r²SCAN gives Ba5Al in P4/mmm, No. 123 a bulk modulus of 11 GPa.
Experiment gives HgS (phase not stated) a bulk modulus of 68.6 GPa. r2SCAN+rVV10 predicts that HgS in I-43m has a bulk modulus of 47 GPa.